r2SCAN+rVV10 run on monoclinic LaCI [C2/m] finished: volume of the unit cell = 340.6 Å³, number of atoms in the cell = 12